trigonal DyK3O9Os2 (space group #164) was studied in r2SCAN meta-GGA, where its size of the spin moment μS per osmium atom with spin-orbit interaction, neglecting 4f moments equals 0.31 μB.

trigonal PtSe2(0001) on hexagonal Ti2AlC(0001) was studied in r2SCAN+rVV10, where its work of separation (WoS) equals 3.11 J/m2, its d_min (film–substrate) equals 2.43 angstrom and its contact potential difference Φ(PtSe2) − Φ(Ti2AlC) equals 0.12 eV.

monoclinic O8SiTe2 (space group #5) was studied in HSE06 hybrid DFT, where its theoretical Eg equals 3.44 eV.

Within PET-OMat-S (machine-learned potential), cubic AsCu3S4 (space group #215) (+1% uniaxial strain along [110]) is found to have a frequency of the lowest Γ-point optical mode (negative values denote imaginary frequencies) of 75.66 cm-1.

Within PET-OMat-S (machine-learned potential), Eu3TiPt4 (space group P4/mmm) is found to have a formation energy from the elements of -0.86 eV atom⁻¹.

Within r2SCAN meta-GGA, orthorhombic PRuSb (space group #31) is found to have a shear modulus of 109 GPa, an E-modulus of 265 GPa, a Poisson's ratio of 0.21, a volumetric mass density of 7.84 g/cm3, an inverse volume compressibility of 153 GPa and a universal elastic anisotropy index of 0.46.

Ca2Mg3Pd2 (space group C2/m) was studied in GGA-PBEsol, where its frequency of the lowest Γ-point optical mode (negative values denote imaginary frequencies) equals 76.29 cm-1.

Within r2SCAN+rVV10, C14H12N2O8 (space group P-1) is found to have an energy above hull (E_hull) of 195 meV/atom, a cohesive energy (E_coh) of 5.16 eV atom⁻¹ and a volumetric mass density of 1.77 g/cm3.

trigonal Ba3Hf2O9Y (space group #164) was studied in r2SCAN meta-GGA, where its Curie transition temperature equals 75 K, its TMF equals 100 K, its Curie–Weiss temperature equals 100 K and its magnon energy bandwidth equals 702 meV.

The point defect Mg_Al in triclinic Al2BaO14P4 (space group #2) was studied in r2SCAN with HSE06 band edges (remark: further charges may be stable), where its emission FWHM at 300 K for electron capture in charge state 0 equals 0.90 eV.

Within PET-OMat-S (machine-learned potential), orthorhombic Al4NiPt2Ru (space group #65) (-1% biaxial strain in the (010) plane) is found to have an atomic volume of 13.6 Å^3/atom.

Within N12, rhombohedral CuO3Ta (space group #167) is found to have an atomic volume of 10.8 Å^3/atom.

Within SevenNet-0 (machine-learned potential), tetragonal GeHfN2O (space group #107) is found to have a bulk modulus B0 of 136 GPa.

PdRh2Se4 (space group Fd-3m) was studied in SevenNet-l3i5 (machine-learned potential), where its formation energy from the elements equals -0.40 eV atom⁻¹.

monoclinic C3Cr2Gd2 (space group #12) was studied in r2SCAN meta-GGA, where its ρλ product along the least favorable axis equals 51.5 ×10⁻¹⁶ Ω m².

Within HISS, BaGa2Te4 (space group P4/nbm) is found to have an effective mass of electrons of 0.24 m_0.

monoclinic SSeTe2Zn4 (space group #8) (+1.6% uniaxial strain along [001]) was studied in HSE06 hybrid DFT, where its maximum distance from Zn to its first-shell neighbors equals 2.680 angstrom and its average transverse strain equals -0.431 %.

mullite-type Bi2Fe4O9 (transition: Néel) was studied in HSE06 fit to orders, where its Weiss temperature θ from exchange constants fitted to HSE06 spin-configuration energies equals -870 K.

monoclinic NpO8P2Rb (space group #12) was studied in r2SCAN meta-GGA, where its theoretical Eg equals 1.11 eV.

Within r2SCAN meta-GGA, orthorhombic CuF4LiNa (space group #74) is found to have an atomic volume of 11.2 Å^3/atom.

Within r2SCAN+rVV10, triclinic C13H11CuN3O6 (space group #2) is found to have a mean Bader effective charge QB of Cu of 1.17 e, a mean Bader effective charge QB of C of 0.48 e, a mean Bader effective charge QB of O of -1.16 e, a mean Bader effective charge QB of N of -1.10 e and a mean Bader effective charge QB of H of 0.26 e.

Within r2SCAN with HSE06 band edges, the point defect Se_Ga in defect chalcopyrite Ga2Se4Zn (space group #82) (site 2b at 0 0 0.5, in the growth that favours it most) (remark: further charges may be stable) is found to have a formation energy at the VBM for charge state +1 of 0.84 eV, a formation energy at the VBM for charge state 0 of 1.74 eV, a formation energy at the VBM for charge state -1 of 3.12 eV, a formation energy at the VBM for charge state -2 of 5.64 eV and a formation energy at the VBM for charge state -3 of 8.00 eV.

Within r2SCAN with HSE06 band edges, the point defect v_Sr in tetragonal MgMoO6Sr2 (in the growth that favours it most) (remark: further charges may be stable) is found to have a formation energy at the VBM for charge state +2 of 2.37 eV, a formation energy at the VBM for charge state 0 of 4.41 eV, a formation energy at the VBM for charge state -1 of 5.00 eV and a formation energy at the VBM for charge state -2 of 6.06 eV.

Within r2SCAN with HSE06 band edges, N on O's site in Ca5Si2O8(CO3) (space group P21/c) (site 4e at 0.26 0.7 0.21, in the growth that favours it most) (remark: further charges may be stable) is found to have a formation energy (EF = Eg/2) of 1.48 eV.